DFT results

compound; method; remark; result
amorphous In39Sn39Ga22 oxide; r²SCAN+rVV10; a learned potential made the glass; "vibrational specific heat (harmonic, T = 100 K) 0.166 J/g·K; vibrational specific heat (harmonic, T = 150 K) 0.245 J/g·K; vibrational specific heat (harmonic, T = 200 K) 0.306 J/g·K; vibrational specific heat (harmonic, T = 250 K) 0.352 J/g·K; vibrational specific heat (harmonic, T = 300 K) 0.385 J/g·K; vibrational specific heat (harmonic, T = 400 K) 0.428 J/g·K"
amorphous SrTiO3; r²SCAN+rVV10; a learned potential made the glass; "vibrational specific heat (harmonic, T = 500 K) 0.611 J/g·K; vibrational specific heat (harmonic, T = 600 K) 0.630 J/g·K"
amorphous Ge73Ga18Ta9 oxide; r²SCAN+rVV10; a learned potential made the glass; "vibrational specific heat (harmonic, T = 100 K) 0.206 J/g·K; vibrational specific heat (harmonic, T = 150 K) 0.295 J/g·K; vibrational specific heat (harmonic, T = 200 K) 0.365 J/g·K; vibrational specific heat (harmonic, T = 250 K) 0.420 J/g·K; vibrational specific heat (harmonic, T = 300 K) 0.463 J/g·K; vibrational specific heat (harmonic, T = 400 K) 0.524 J/g·K"
amorphous Ni64Zr19Ti17; r²SCAN; "a learned potential made the glass; some cells are partly ordered"; "vibrational specific heat (harmonic, T = 500 K) 0.386 J/g·K; vibrational specific heat (harmonic, T = 600 K) 0.389 J/g·K"
Al–Si–O–N glass (38.9 at.% Al, 4.8 at.% Si, 32.6 at.% O and 23.6 at.% N); r²SCAN+rVV10; a learned potential made the glass; "vibrational specific heat (harmonic, T = 500 K) 1.00 J/g·K; vibrational specific heat (harmonic, T = 600 K) 1.06 J/g·K"
GeSbTeSe glass (atomic ratio Ge:Sb:Te:Se = 20:29:44:7); r²SCAN+rVV10; a learned potential made the glass; "vibrational specific heat (harmonic, T = 500 K) 0.222 J/g·K; vibrational specific heat (harmonic, T = 600 K) 0.222 J/g·K"
amorphous Si50K30B13Na7 oxide; r²SCAN+rVV10; "a learned potential made the glass; the cells have voids"; "vibrational specific heat (harmonic, T = 500 K) 0.950 J/g·K; vibrational specific heat (harmonic, T = 600 K) 1.00 J/g·K"
GeAsSbTe glass (atomic ratio Ge:As:Sb:Te = 8:39:16:37); r²SCAN+rVV10; a learned potential made the glass; "vibrational specific heat (harmonic, T = 100 K) 0.187 J/g·K; vibrational specific heat (harmonic, T = 150 K) 0.214 J/g·K; vibrational specific heat (harmonic, T = 200 K) 0.227 J/g·K; vibrational specific heat (harmonic, T = 250 K) 0.233 J/g·K; vibrational specific heat (harmonic, T = 300 K) 0.237 J/g·K; vibrational specific heat (harmonic, T = 400 K) 0.240 J/g·K"
SiBN:H glass (15 at.% Si, 22 at.% B, 31 at.% N and 32 at.% H, 1.967 g/cm3); r²SCAN+rVV10; a learned potential made the glass; "vibrational specific heat (harmonic, T = 500 K) 1.39 J/g·K; vibrational specific heat (harmonic, T = 600 K) 1.54 J/g·K"
B–Si–Zr–O glass (22.6 at.% B, 10.4 at.% Si, 4.1 at.% Zr and 62.9 at.% O); r²SCAN+rVV10; a learned potential made the glass; "vibrational specific heat (harmonic, T = 100 K) 0.285 J/g·K; vibrational specific heat (harmonic, T = 150 K) 0.421 J/g·K; vibrational specific heat (harmonic, T = 200 K) 0.538 J/g·K; vibrational specific heat (harmonic, T = 250 K) 0.641 J/g·K; vibrational specific heat (harmonic, T = 300 K) 0.729 J/g·K; vibrational specific heat (harmonic, T = 400 K) 0.869 J/g·K"
amorphous Si56H29N15 at 2.368 g/cm³; r²SCAN+rVV10; a learned potential made the glass; "vibrational specific heat (harmonic, T = 100 K) 0.278 J/g·K; vibrational specific heat (harmonic, T = 150 K) 0.446 J/g·K; vibrational specific heat (harmonic, T = 200 K) 0.591 J/g·K; vibrational specific heat (harmonic, T = 250 K) 0.712 J/g·K; vibrational specific heat (harmonic, T = 300 K) 0.809 J/g·K; vibrational specific heat (harmonic, T = 400 K) 0.948 J/g·K"
glassy WZrB (atomic ratio W:Zr:B = 77:13:10); r²SCAN; a learned potential made the glass; "vibrational specific heat (harmonic, T = 100 K) 0.105 J/g·K; vibrational specific heat (harmonic, T = 150 K) 0.127 J/g·K; vibrational specific heat (harmonic, T = 200 K) 0.138 J/g·K; vibrational specific heat (harmonic, T = 250 K) 0.145 J/g·K; vibrational specific heat (harmonic, T = 300 K) 0.149 J/g·K; vibrational specific heat (harmonic, T = 400 K) 0.154 J/g·K"
C:H glass (92 at.% C and 8 at.% H, 2.359 g/cm3); r²SCAN+rVV10; a learned potential made the glass; "vibrational specific heat (harmonic, T = 100 K) 0.119 J/g·K; vibrational specific heat (harmonic, T = 150 K) 0.264 J/g·K; vibrational specific heat (harmonic, T = 200 K) 0.432 J/g·K; vibrational specific heat (harmonic, T = 250 K) 0.608 J/g·K; vibrational specific heat (harmonic, T = 300 K) 0.778 J/g·K; vibrational specific heat (harmonic, T = 400 K) 1.08 J/g·K"
amorphous Ti45Nb40Sc10Zr5 oxide; r²SCAN+rVV10; a learned potential made the glass; "vibrational specific heat (harmonic, T = 100 K) 0.216 J/g·K; vibrational specific heat (harmonic, T = 150 K) 0.340 J/g·K; vibrational specific heat (harmonic, T = 200 K) 0.438 J/g·K; vibrational specific heat (harmonic, T = 250 K) 0.511 J/g·K; vibrational specific heat (harmonic, T = 300 K) 0.565 J/g·K; vibrational specific heat (harmonic, T = 400 K) 0.636 J/g·K"
Ta–Ti–Si–O glass (23 at.% Ta, 5 at.% Ti, 1.5 at.% Si and 70.5 at.% O); r²SCAN+rVV10; a learned potential made the glass; "vibrational specific heat (harmonic, T = 100 K) 0.139 J/g·K; vibrational specific heat (harmonic, T = 150 K) 0.206 J/g·K; vibrational specific heat (harmonic, T = 200 K) 0.257 J/g·K; vibrational specific heat (harmonic, T = 250 K) 0.297 J/g·K; vibrational specific heat (harmonic, T = 300 K) 0.327 J/g·K; vibrational specific heat (harmonic, T = 400 K) 0.367 J/g·K"
amorphous W59Cu41; r²SCAN; a learned potential made the glass; "vibrational specific heat (harmonic, T = 100 K) 0.125 J/g·K; vibrational specific heat (harmonic, T = 150 K) 0.153 J/g·K; vibrational specific heat (harmonic, T = 200 K) 0.166 J/g·K; vibrational specific heat (harmonic, T = 250 K) 0.172 J/g·K; vibrational specific heat (harmonic, T = 300 K) 0.176 J/g·K; vibrational specific heat (harmonic, T = 400 K) 0.180 J/g·K"
B–Al–Si–O glass (18.1 at.% B, 12.7 at.% Al, 7.7 at.% Si and 61.5 at.% O); r²SCAN+rVV10; a learned potential made the glass; "vibrational specific heat (harmonic, T = 500 K) 1.09 J/g·K; vibrational specific heat (harmonic, T = 600 K) 1.17 J/g·K"
Si–Ba–B–O–N glass (15.9 at.% Si, 14.7 at.% Ba, 11.3 at.% B, 47 at.% O and 11 at.% N); r²SCAN+rVV10; a learned potential made the glass; "vibrational specific heat (harmonic, T = 500 K) 0.577 J/g·K; vibrational specific heat (harmonic, T = 600 K) 0.609 J/g·K"
Si–Y–O–N glass (27.9 at.% Si, 12.5 at.% Y, 29.8 at.% O and 29.8 at.% N); r²SCAN+rVV10; a learned potential made the glass; "vibrational specific heat (harmonic, T = 500 K) 0.727 J/g·K; vibrational specific heat (harmonic, T = 600 K) 0.769 J/g·K"
amorphous Sb28Ge23P14Te35; r²SCAN+rVV10; a learned potential made the glass; "vibrational specific heat (harmonic, T = 500 K) 0.246 J/g·K; vibrational specific heat (harmonic, T = 600 K) 0.247 J/g·K"
amorphous Sb17Ge13Te59Se11; r²SCAN+rVV10; a learned potential made the glass; "vibrational specific heat (harmonic, T = 100 K) 0.177 J/g·K; vibrational specific heat (harmonic, T = 150 K) 0.197 J/g·K; vibrational specific heat (harmonic, T = 200 K) 0.206 J/g·K; vibrational specific heat (harmonic, T = 250 K) 0.210 J/g·K; vibrational specific heat (harmonic, T = 300 K) 0.213 J/g·K; vibrational specific heat (harmonic, T = 400 K) 0.215 J/g·K"
Al–Y–O glass (20 at.% Al, 20 at.% Y and 60 at.% O); r²SCAN+rVV10; a learned potential made the glass; "vibrational specific heat (harmonic, T = 100 K) 0.206 J/g·K; vibrational specific heat (harmonic, T = 150 K) 0.326 J/g·K; vibrational specific heat (harmonic, T = 200 K) 0.421 J/g·K; vibrational specific heat (harmonic, T = 250 K) 0.495 J/g·K; vibrational specific heat (harmonic, T = 300 K) 0.550 J/g·K; vibrational specific heat (harmonic, T = 400 K) 0.622 J/g·K"
amorphous Si81Y14Al5 oxynitride with 19% N; r²SCAN+rVV10; a learned potential made the glass; "vibrational specific heat (harmonic, T = 100 K) 0.224 J/g·K; vibrational specific heat (harmonic, T = 150 K) 0.359 J/g·K; vibrational specific heat (harmonic, T = 200 K) 0.474 J/g·K; vibrational specific heat (harmonic, T = 250 K) 0.571 J/g·K; vibrational specific heat (harmonic, T = 300 K) 0.651 J/g·K; vibrational specific heat (harmonic, T = 400 K) 0.772 J/g·K"
SiCO glass (atomic ratio Si:C:O = 14:76:10, 2.637 g/cm3); r²SCAN+rVV10; a learned potential made the glass; "vibrational specific heat (harmonic, T = 100 K) 0.154 J/g·K; vibrational specific heat (harmonic, T = 150 K) 0.303 J/g·K; vibrational specific heat (harmonic, T = 200 K) 0.457 J/g·K; vibrational specific heat (harmonic, T = 250 K) 0.604 J/g·K; vibrational specific heat (harmonic, T = 300 K) 0.738 J/g·K; vibrational specific heat (harmonic, T = 400 K) 0.962 J/g·K"